1. WTeO<sub>5</sub> (P2<sub>1</sub>): DFT-r2SCAN volumetric mass density 5.97 g cm⁻³, decomposition energy (negative if stable) 24 meV per atom, cohesive energy E<sub>c</sub> 5.24 eV atom⁻¹
2. Cs2NaVCl6 (Fm-3m): DFT-PBEsol DOS within ~0.2 eV of E<sub>F</sub> 0.746 states/eV per atom, near-E<sub>F</sub> spin polarization 100 %, maximum atom-resolved spin moment 1.836 Bohr magnetons
3. neptunium hexaboride (NpB<sub>6</sub>) (Pm-3m): DFT-PBE largest atomic magnetic moment 3.69 Bohr magnetons, magnetization 0.00 T, absolute spin polarisation at the Fermi level 0.0 %, energy by which FM order is favored over the best competing order -177 meV per magnetic atom
4. LiBiSb<sub>2</sub> (P4/mmm): r²SCAN+rVV10, for the best-conducting or the mean polarisation lowest plasmon energy for the most conductive or the average polarisation 4.66 eV
5. Y<sub>4</sub>Ru<sub>3</sub>Cl<sub>2</sub> (I4/mmm): r²SCAN+rVV10 formation energy per atom -0.9 eV atom⁻¹
6. ordered Mg<sub>0.5</sub>Cd<sub>0.5</sub>SnO<sub>3</sub> (R3), under an applied pressure of 8 GPa: DFT-PBE static ε<sub>r</sub> 11
7. thorium nitride chloride (ThNCl) (P4/nmm): DFT-HSE06 calculated direct band gap 4.08 eV, volumetric mass density 8.05 g cm⁻³, decomposition energy (negative if stable) -299 meV per atom
8. BiSbTe<sub>3</sub>, two-dimensional crystal, bilayer, parallel stacking, Te over Te: PBE+D3(BJ) interlayer binding energy E<sub>b</sub> of the two sheets 0.238 J/m2
9. BaPrNiO<sub>4</sub> (Cmmm), u: 7.0, j: 0.7, double counting: following, kelvin: 1200: PBEsol+DMFT at 1200 K with U = 7 eV and J = 0.7 eV, paramagnetic (remark: 4f levels left out; 4f moments left out) DMFT gap in the paramagnetic phase 0.3 eV, largest dynamically screened local magnetic moment along a single axis in the paramagnetic phase (DMFT) 1.5 Bohr magnetons, largest unscreened (instantaneous) local moment along one axis within DMFT 1.67 Bohr magnetons
10. KVF6 (Fm-3m): DFT-PBE net magnetization 0.0 μB per atom
11. Tl<sub>3</sub>Zn<sub>2</sub>F<sub>7</sub> (R3m): DFT-r2SCAN cell volume per atom 19 Å³ per atom
12. BaAl<sub>2</sub>SiTe<sub>6</sub> (P1): DFT-r2SCAN volumetric mass density 4.72 g cm⁻³, decomposition energy (negative if stable) 35 meV per atom, cohesive energy E<sub>c</sub> 3.50 eV atom⁻¹
13. Ca<sub>3</sub>Ag<sub>3</sub>P<sub>2</sub>As (P-6): PET-OMat-S (machine-learned potential) lowest optical-branch frequency at the BZ center (negative for an imaginary mode) 67.26 cm-1
14. Ba<sub>6</sub>HfTi<sub>5</sub>O<sub>18</sub> (Amm2): r²SCAN+rVV10 net magnetization 0.0 μB per atom
15. Cs<sub>2</sub>TeSe<sub>2</sub> (Imm2): r²SCAN+rVV10 net magnetization 0.0 μB per atom
16. LaIr<sub>2</sub>B<sub>2</sub> (P4/nmm): DFT-r2SCAN net magnetization 0.0 μB per atom